At the r2SCAN+rVV10 level, As1 F10 H2 Tl1 (space group P21/c) shows an elastic constant (C44) of 5.2 GPa, an elastic constant (C55) of 14.5 GPa, an elastic constant (C66) of 28.2 GPa, an elastic constant (C15) of 0.5 GPa, an elastic constant (C25) of 0.9 GPa and an elastic constant (C35) of 7.6 GPa.
At the r²SCAN level, Hf2 Rh5 Sc1 (space group Pbam) shows a wavelength (dip in reflectance) of 440 nm and a reflectance (dip in reflectance) of 47 %.